First-principles data

1. Chevrel phase EuMo6S8: DFT (r2SCAN) elongation of the equilibrium crystal habit 1.17, particle flatness (Wulff model) 1.01, largest {hkl} Wulff area fraction 14 %, average surface energy γ_avg of the Wulff particle 0.59 J/m^2, formation energy of a 5 nm nanoparticle -0.967 eV/atom, ECS sphericity 0.93
2. Li4Mg5O7 (P-3m1, no. 164): DFT (r2SCAN) elongation of the equilibrium crystal habit 1